Compound  Symmetry  Method  Reflectance at 450 nm [%]  Reflectance at 550 nm [%]  Reflectance at 633 nm [%]  Reflectance at 650 nm [%]
Hf2NbGa  P4/mmm  DFT (r2SCAN)  49  48  51  52
TlSb (thallium antimonide)  C2/m  r²SCAN+rVV10  61  58  55  54
MgAl3  P63/mmc  DFT (r2SCAN)  90  90  89  89
Mg3In2Ga  Cmmm  DFT (r2SCAN)  82  81  74  73
La2AgAu4Al3  P-4m2  DFT (r2SCAN)  48  57  60  60
LaPtAu  Imm2  DFT (r2SCAN)  45  42  41  41
Ba3SnO  Imma  r²SCAN+rVV10  33  39  40  39
Mg6RhPd2  P-3m1  DFT (r2SCAN)  57  59  63  64
SrPdCu2  Pmmn  DFT (r2SCAN)  50  50  54  55
Pd9CuIn2  P4/mmm  DFT (r2SCAN)  56  62  64  65
Ca5Ag2Al  I4/mcm  DFT (r2SCAN)  69  70  71  71
Sc6PTe3Se2  C2/m  DFT (r2SCAN)  25  25  33  35
YPt4Al  Cmmm  DFT (r2SCAN)  55  58  59  59
Ba2Ge3  Cmcm  DFT (r2SCAN)  42  37  35  35
MAX-phase Ti2GeC  -  DFT (r2SCAN)  47  49  48  49
BiPt4Te8  R-3m  r²SCAN+rVV10  53  56  57  57
WPd6Cu  P4/mmm  DFT (r2SCAN)  67  70  70  69
Hf2BN  Cmcm  DFT (r2SCAN)  41  48  58  59
Ti3TaC2N2  R-3m  DFT (r2SCAN)  28  30  43  47
Sc3Ni2In3  P-62m  DFT (r2SCAN)  50  54  51  53
CuIn2S4  Fd-3m  DFT (r2SCAN)  20  15  10  10
YAg2Zn2  I4/mmm  DFT (r2SCAN)  50  74  80  82
Ag2CuSb  P4/mmm  DFT (r2SCAN)  59  54  50  49
La2CSe  R-3m  DFT (r2SCAN)  28  24  28  29